Simulation summary

Q: What does r2SCAN+rVV10 give for YCl in R-3m (remark: the magnetic order is undecided)?
A: The magnetic moment per formula unit is 0.85 μB.

Task: estimate the DFT-r2SCAN result for NbCo4Rh in F-43m.
Answer: magnetic moment per formula unit 7.24 μB

Q: What does DFT-r2SCAN give for Cu2PdGeO5 in P-1, triclinic?
A: The magnetic moment per formula unit is 0.00 μB.

Q: What does SCAN give for Hf3VC2N2 in P4mm (remark: doubtful: the run may have ended in a false, metastable or unconverged electronic or spin state)?
A: The magnetic moment per formula unit is 0.01 μB.